Cd5MgSe5Te (Cm) | PET-MAD-S 1.6 (machine-learned potential) | unit-cell volume 704.9 Å³ | number of formula units Z 2 | volume per atom 29.37 Å³
Ce2Al3Ge4 (Cmce) | r²SCAN | unit-cell volume (Z = 4) 727.2 Å³